Computed values

Task: estimate the DFT-r2SCAN result for ZrCu2Sr2Se5 (C2/m, no. 12).
Answer: E_above_hull 7 meV atom⁻¹, cohesive energy 4.45 eV/atom and crystallographic density Dx 5.58 g/cm³

Task: estimate the DFT-r2SCAN result for Sc4MgCaS8 (R3m, no. 160).
Answer: E_above_hull 112 meV atom⁻¹, cohesive energy 5.17 eV/atom and crystallographic density Dx 2.59 g/cm³

Q: What does DFT-r2SCAN give for AuCuF6 (P2_1/c, no. 14)?
A: The E_above_hull is 44 meV atom⁻¹, the cohesive energy is 2.94 eV/atom, the crystallographic density Dx is 5.78 g/cm³ and the formation energy E_f calculated with spin–orbit coupling (SOC) is -1.383 eV/atom.

Q: What does DFT-r2SCAN give for NpRhBa2S6 (C2/m, no. 12)?
A: The E_above_hull is 67 meV atom⁻¹, the cohesive energy is 4.84 eV/atom, the crystallographic density Dx is 5.48 g/cm³ and the formation energy E_f calculated with spin–orbit coupling (SOC) is -1.689 eV/atom.

Q: What does r²SCAN+rVV10 give for Mg(ClO3)2·6H2O (P2_1/c, no. 14)?
A: The E_above_hull is 43 meV atom⁻¹, the cohesive energy is 3.43 eV/atom and the crystallographic density Dx is 1.85 g/cm³.
When Mg(ClO3)2(H2O)6 (phase not stated) is measured, the density is 1.8 g/cm³ (298 K).

Task: estimate the r²SCAN+rVV10 result for (NH4)2Zn(H2P2O7)2·2H2O (P-1, no. 2).
Answer: E_above_hull 1 meV atom⁻¹, cohesive energy 4.27 eV/atom and crystallographic density Dx 2.29 g/cm³

Task: estimate the r²SCAN+U result for CrScAc2O6 (P2_1/c, no. 14).
Answer: E_above_hull 0.0 meV atom⁻¹, crystallographic density Dx 8.23 g/cm³ and formation energy E_f calculated with spin–orbit coupling (SOC) -3.550 eV/atom

Task: estimate the r²SCAN+rVV10 result for C18H11BrN3O4Re (P-1, no. 2).
Answer: E_above_hull 231 meV atom⁻¹, cohesive energy 5.48 eV/atom, crystallographic density Dx 2.33 g/cm³ and formation energy E_f calculated with spin–orbit coupling (SOC) -0.216 eV/atom